Calculated properties

crystal	space group	system	functional	remark	result
Sr2Hf3O8	C2/m	(110) surface, ending in O over O and Sr, from the bulk band edges	DFT-r2SCAN	-	surface ionization energy 6.14 eV
tetragonal InPt₂SbZr₂	I4̄2d, #122	-	DFT-r2SCAN	-	bulk modulus 142 GPa
orthorhombic CuIr₂La₂	Immm, #71	-	DFT-r2SCAN	-	electron phonon coupling lambda 0.65; three lowest branches share of lambda 52 %; superconducting temperature 1.6 K; superconducting temperature anisotropic 1.8 K; superconducting temperature by McMillan's formula 1.8 K; superconducting temperature by Allen and Dynes formula 1.9 K
trigonal Cu₃NaSSe	P3m1, #156	-	PET-OMAD-S (machine-learned potential)	-	formation energy -0.32 eV per atom
orthorhombic NbNi₂Rh	Pmmn, #59	-	DFT-r2SCAN	-	states at the Fermi level 0.36 per eV per atom
rhombohedral AuF₆Fe	R3̄, #148	-	DFT-HSE06	-	calculated band gap 2.69 eV
tetragonal Bi₅CaIn₂	I4/mmm, #139	-	r2SCAN+rVV10	-	volume 29.5 Å³ per atom
tetragonal SiZnZr₄	P4/mcc, #124	-	DFT-r2SCAN	-	mean Bader charge (Zr) 0.75 e; mean Bader charge (Zn) -1.31 e; mean Bader charge (Si) -1.68 e
monoclinic RhSiSnY₂	C2/m, #12	-	DFT-r2SCAN	-	elastic constant (C44) 57.4 GPa; elastic constant (C55) 49.9 GPa; elastic constant (C66) 66.1 GPa; elastic constant (C15) -5.9 GPa; elastic constant (C25) 3.1 GPa; elastic constant (C35) 2.2 GPa
orthorhombic GaTe₃Y	Ama2, #40	-	r2SCAN+rVV10	-	electron mass (along a) 0.16 m_e; electron mass (along c) 0.44 m_e; electron mass (along b) 0.59 m_e
zinc-blende cadmium telluride	-	Br hopping between interstitial positions, charge state +1	DFT-HSE06	this method missed its lab check	migration barrier (in all three dimensions) 0.54 eV
tetragonal As₄La₂Rh₃Ti	P4̄m2, #115	-	DFT-r2SCAN	-	resistivity times mean free path along worst axis 211 ×10⁻¹⁶ Ω m²
ScPtSn	P-62c	119Sn Mössbauer spectrum	DFT-r2SCAN	-	isomer shift against CaSnO3 or SnO2 (Sn) 1.60 mm/s; quadrupole splitting (Sn) 0.85 mm/s; field gradient Vzz (Sn) -9.42 ×10²¹ V/m²; field gradient's asymmetry (Sn) 0.77
schafarzikite-type zinc antimonite	-	Cl(O) center, site multiplicity 8, Wyckoff letter h, frac. coords 0.14 0.4 0	r2SCAN with HSE06 band edges	-	unpaired electrons (charge +1) 0.00; unpaired electrons (charge 0) 1; unpaired electrons (charge -1) 0.00
hexagonal Ni₃Sc₂Si	P6₃/mmc, #194	-	DFT-r2SCAN	-	plasma energy 3.1 eV; root mean square Fermi speed 0.35 ×10⁶ m/s; states of both spins at Fermi level 0.43 per eV per atom; electron phonon coupling lambda 0.21; transport electron phonon coupling 0.22; phonon energy below which half of the transport coupling lies 22 meV
HfZrAuIn	P4mm	-	DFT-r2SCAN	-	electrons per atom (filled shells, In 5s) 1.0; band centre from the Fermi level (filled shells, In 5s) -6.26 eV; electrons per atom (filled shells, In 5p) 2.3; band centre from the Fermi level (filled shells, In 5p) -2.99 eV
LiMoN2	R3m	-	DFT-r2SCAN	-	shear modulus 80 GPa; Young's modulus 208 GPa
gamma-yttrium disilicate	-	V(Y) center, at the chemical potential limit most favorable to the defect	r2SCAN with HSE06 band edges	-	formation energy with Fermi level at valence band top (charge +1) 5.71 eV; formation energy with Fermi level at valence band top (charge 0) 7.01 eV; formation energy with Fermi level at valence band top (charge -2) 9.67 eV; formation energy with Fermi level at valence band top (charge -3) 12.51 eV
orthorhombic As₃Ga₅S₃	Pmm2, #25	-	DFT-r2SCAN	signs depend on the cell's orientation	ions' part of the Pockels coefficient (r51) 0.29 pm/V; ions' part of the Pockels coefficient (r23) -0.57 pm/V; ions' part of the Pockels coefficient (r42) -0.51 pm/V; ions' part of the Pockels coefficient (r13) 0.46 pm/V; ions' part of the Pockels coefficient (r33) -0.04 pm/V
hexagonal FeMoP₂	P6₃/mmc, #194	-	DFT-r2SCAN	-	nearest neighbours (Fe–P) 2.32 Å; nearest neighbours (Mo–P) 2.45 Å
monoclinic Co₅La₄Ru	C2/m, #12	double counting: fixed, bands: r2scan, kelvin: 600	r2SCAN+DMFT at 600 K with a fixed double counting, paramagnetic	-	paramagnet's gap by DMFT 0.0 eV; paramagnet's largest lasting local moment along one axis by DMFT 0.41 μB; largest instantaneous local moment along one axis by DMFT 1.48 μB
monoclinic Al₅Hf₄Ni₂	P2/m, #10	-	DFT-r2SCAN	-	interband ε2 (0.5 eV) 71; interband ε2 (0.75 eV) 53; interband ε2 (1 eV) 36; interband ε2 (1.25 eV) 28; interband ε2 (1.5 eV) 27; interband ε2 (2 eV) 22
tetragonal AsBeLi	P4/nmm, #129	mobile holes (h⁺)	HSE06 with spin–orbit coupling	-	highest power factor over relaxation time (300 K) 17 ×10¹⁰ W/(m K² s); highest power factor over relaxation time (600 K) 42 ×10¹⁰ W/(m K² s); highest power factor over relaxation time (900 K) 71 ×10¹⁰ W/(m K² s)
orthorhombic Ni₆Ti₅Zr	Cmmm, #65	-	DFT-r2SCAN	-	resistivity times mean free path along worst axis 44.2 ×10⁻¹⁶ Ω m²
tetragonal Ba₄InP₄	P4₂/nmc, #137	-	r2SCAN+rVV10	-	states at the Fermi level 0.87 per eV per atom
HfB₂(101̄1) (P6/mmm) on a BeS(110) (F4̄3m) substrate	-	-	r2SCAN+rVV10	-	shortest distance across 1.93 Å; interface dipole -0.25 eV
orthorhombic NH₄CuPO₄·H₂O	Pmn2₁, #31	-	r2SCAN+U+rVV10	-	Curie Weiss temperature 3.5 K
GaBNP	Pmc21	-3.6% uniaxial strain along [100]	DFT-PBEsol	-	energy relative to the unstrained cell 14.77 meV/atom; uniaxial stress, positive in tension -11.24 GPa
triclinic H₂O₆STi	P1̄, #2	-	r2SCAN+rVV10	-	electron self-trapping energy 1.29 eV; depth of the self-trapped electron's level 2.32 eV; depth of the level of an electron self-trapped on Ti 2.32 eV
zinc metagermanate ilmenite	-	biaxially strained by +3% in the (112̄0) plane, cell otherwise fixed	DFT-PBEsol	-	lowest optical phonon at the zone centre (negative if imaginary) 97.07 cm⁻¹; mean electronic relative permittivity 4.643; long-wavelength refractive index (mean over directions) 2.155
tetragonal BaCa₂H₁₄Ti₂	I4/mmm, #139	-	DFT-r2SCAN	-	mean Bader charge (Ba) 1.53 e; mean Bader charge (Ca) 1.52 e; mean Bader charge (Ti) 1.71 e; mean Bader charge (H) -0.57 e
cubic AuNi₄Pd	F4̄3m, #216	-	DFT-r2SCAN	-	interband ε2 (3 eV) 11; interband ε2 (5 eV) 5.3